Simulation summary

## Ag4HgGe2S7 [Cc]
GW (G0W0 from r²SCAN) results
quasiparticle weight at valence top: 0.75
quasiparticle weight at conduction bottom: 0.79

## Ca3Cu2Zn2As4 [P-3m1]
GW (G0W0 from HSE06) results
quasiparticle weight at valence top: 0.78
quasiparticle weight at conduction bottom: 0.80

## copper(III) oxide (Cu2O3) [R-3c, No. 167]
GW (G0W0 from r²SCAN) results
quasiparticle weight at valence top: 0.64
quasiparticle weight at conduction bottom: 0.60

## AgTeO2(NO3) [Pbcn, No. 60]
GW (G0W0 from r²SCAN) results
quasiparticle weight at valence top: 0.75

## KCuS [Pnma]
GW (G0W0 from r²SCAN) results
quasiparticle weight at valence top: 0.70
quasiparticle weight at conduction bottom: 0.80

## Cd5OS4 [I-4m2]
GW (G0W0 from r²SCAN) results
quasiparticle weight at valence top: 0.75
quasiparticle weight at conduction bottom: 0.80

## Ca2VN3 [C2/c, No. 15]
GW (G0W0 from r²SCAN) results
quasiparticle weight at valence top: 0.74
quasiparticle weight at conduction bottom: 0.74

## MnAlSi [I4mm, No. 107]
GW (G0W0 from r²SCAN) results
quasiparticle weight at valence top: 0.69
quasiparticle weight at conduction bottom: 0.71